B3 Ti1 W1 [Cmcm] by r²SCAN → theoretical energy gap 0.00 eV
Ni1 Si1 Y1 [P-6m2] by OFR2 → DOS within ~0.2 eV of E<sub>F</sub> 0.874 states/eV per atom, mean Fermi speed 3.946 10⁵ m/s
Cl18 K1 Lu1 Ta6 [R3] by r²SCAN → ΔE<sub>hull</sub> 0.0 meV/atom, E<sub>coh</sub> 4.69 eV per atom, volumetric mass density 5.05 g/cm3, formation energy E<sub>f</sub> calculated with spin–orbit coupling (SOC) -1.751 eV per atom
Ga1 Sn1 Sr1 [P6<sub>3</sub>/mmc] by r²SCAN → lattice vibrational free energy at 50 K 21 meV/atom, lattice vibrational free energy at 100 K 14 meV/atom, lattice vibrational free energy at 200 K -12 meV/atom, lattice vibrational free energy at 298 K -51 meV/atom, lattice vibrational free energy at 600 K -212 meV/atom, lattice vibrational free energy at 1000 K -486 meV/atom